Computed values

DFT (PBEsol) predicts that CaRhGa$_{3}$ [No. 107] has an intrinsic resistivity at 300 K of 29 μΩ cm. r²SCAN+U gives SrMnF6 [Fm-3m] an E above hull of 48 meV/atom and a mass per unit volume of 2.85 g cm⁻³. When SrMnF6 (BaGeF6 type, R-3m) is measured, the density is 4.43 g/cm³ (powder, X-ray density). r²SCAN+rVV10 predicts that P63/mmc Zr(0001) on Pnma LaYO3(110), fit 4 has a minimum atom–atom distance between film and substrate of 2.03 Å and an interfacial dipole energy of 3.32 eV. HSE06 hybrid DFT gives HgSO$_{4}$ [No. 63] an E$_{form}$ of -1.1 eV atom⁻¹. When HgSO4 (Pmn21) is measured, the formation enthalpy is -707.5 kJ/mol (298 K). r²SCAN+rVV10 predicts that orthorhombic CaBr$_{2}$ has a Ca–Br nearest-neighbor distance of 2.88 Å. r2SCAN meta-GGA predicts that the (0001) surface of LaMgZn [P-62m] (ending in Mg3Zn2 over La3Zn and, on the other side, ending in La3Zn over Mg3Zn2) has an average surface energy of 0.98 J/m2 and a mean direction-averaged surface stress (tensile positive) of 0.5 N/m. r2SCAN meta-GGA gives IrAl$_{3}$ [No. 194] an exothermicity of the reaction with Mg(s) of 0.00 eV per Mg atom and a first-stage gravimetric Mg uptake capacity of 0.0 %. r2SCAN meta-GGA gives AgZn4Al7 [P-3m1] an intraband plasma frequency of 8.40 eV, an rms electron group velocity at E$_{F}$ of 11.4 ×10⁵ m/s, a ρλ of 8.69 ×10⁻¹⁶ Ω m², a lowest Drude plasma frequency of 7.75 eV, a ħω_p (max) of 8.71 eV and a product of bulk resistivity and mean free path (ρ$_{0λ}$) along the optimal axis of 8.06 ×10⁻¹⁶ Ω m².